We ran r²SCAN+rVV10 on orthorhombic BaRhPbBi (Cmcm, #63) and found that its unit-cell volume is 469.0 Å³, its number of formula units Z is 4 and its volume per atom is 29.31 Å³.
We ran SevenNet-l3i5 (machine-learned potential) on monoclinic FePt₃Ni₈ (P2/m, #10) and found that its unit-cell volume is 145.5 Å³ and its number of atoms in the cell is 12.
We ran SevenNet-l3i5 (machine-learned potential) on monoclinic LiAu₇O₄ (C2/m, #12) and found that its unit-cell volume (Z = 2) is 401.1 Å³.
When Si6GeCSn4 (C2) is calculated with DFT-PBE, the unit-cell volume (Z = 2) is 559.2 Å³ and the volume per atom is 23.30 Å³.
We ran DFT-r2SCAN on tetragonal Mg₂CdZn₂S₅ (I4̄m2, #119) and found that its unit-cell volume is 437.7 Å³ and its number of atoms in the cell is 20.
We ran DFT-r2SCAN on monoclinic Fe₂Ni₃Al (C2/m, #12) and found that its unit-cell volume (12 atoms) is 136.4 Å³.
When cubic La₃Al (Pm3̄m, #221) is calculated with MACE-MPA-0 (machine-learned potential), the unit-cell volume is 123.7 Å³ and the number of formula units Z is 1.
When hexagonal TaW₃Se₈ (P6̄m2, #187) is calculated with GFN1-xTB (tight binding), the unit-cell volume is 224.6 Å³, the number of atoms in the cell is 12 and the volume per atom is 18.71 Å³.
When orthorhombic Mn₄Zn₃GaSi₄ (Amm2, #38) is calculated with DFT-r2SCAN, the unit-cell volume (Z = 2) is 332.2 Å³.
We ran DFT-r2SCAN on rhombohedral MgGe(BO₃)₂ (R3̄, #148) and found that its unit-cell volume (hexagonal axes) is 260.7 Å³ and its number of atoms in the cell is 30.
We ran r²SCAN+D3(BJ) on orthorhombic LuZr₃ (Pmm2, #25) and found that its unit-cell volume is 96.24 Å³ and its number of atoms in the cell is 4.
We ran PET-MAD-S 1.6 (machine-learned potential) on rutile NbO2 (P42/mnm) and found that its unit-cell volume (6 atoms) is 70.75 Å³.